Computed values

r2SCAN meta-GGA predicts that Pt7Ge2Sb [I4/mmm] has a bulk modulus K of 200 GPa.

r2SCAN+rVV10 gives Sr2AlGeP [P21/m] an electron effective mass of 0.51 m₀.

DFT (PBEsol) gives Cd2Zn2S3Se [Cmm2] (+3.6% uniaxial strain along [010], other dimensions held) a lowest optical-branch frequency at the BZ center (negative for an imaginary mode) of 54.86 cm-1.

r2SCAN+rVV10 gives HfTe5 [Cmcm] a hafnium 5d occupation number per atom of 3.0, a tellurium 5s occupation number per atom of 1.9, a centre of gravity of the occupied Te 5s states with respect to the Fermi energy of -11.78 eV, a tellurium 5p occupation number per atom of 4.1 and a centre of gravity of the occupied Te 5p states with respect to the Fermi energy of -3.45 eV.